DFT results

With r2SCAN+U, we obtain for Mn3B7O13F (R3c) a S<sub>vib</sub>(50 K) of 10 J/(mol K), a S<sub>vib</sub>(100 K) of 53 J/(mol K), a S<sub>vib</sub>(200 K) of 163 J/(mol K), a S<sub>vib</sub>(298 K) of 271 J/(mol K), a S<sub>vib</sub>(600 K) of 559 J/(mol K) and a S<sub>vib</sub>(1000 K) of 826 J/(mol K). With r²SCAN, we obtain for intermetallic Hf<sub>2</sub>Co<sub>3</sub>Ir (R-3m) an energy above the convex hull of 36 meV per atom, a cohesive energy of 6.15 eV/atom, a total density of states (TDOS) at E<sub>F</sub> of 0.58 per eV per atom, an unenhanced Sommerfeld coefficient γ of 8.22 mJ/(mol K²), a mass density of 13.77 g/cm^3 and an E<sub>form</sub> (SOC) of -0.484 eV/atom. With r2SCAN+rVV10, we obtain for yttrium bismuth arsenide (Y<sub>2</sub>BiAs) (P6<sub>3</sub>/mmc) an energy above the convex hull of 48 meV per atom, a cohesive energy of 5.01 eV/atom, a total density of states (TDOS) at E<sub>F</sub> of 0.17 per eV per atom, an unenhanced Sommerfeld coefficient γ of 1.56 mJ/(mol K²), a mass density of 6.88 g/cm^3 and an E<sub>form</sub> (SOC) of -1.434 eV/atom. With PET-MAD, harmonic, at constant volume, on a structure that the potential relaxed and DFT didn't, we obtain for Bi1 F1 Mg2 Se3 (P2<sub>1</sub>/c) a lattice specific heat C<sub>v</sub> at 298 K (harmonic phonons, ML potential) of 163.8 J/(mol K).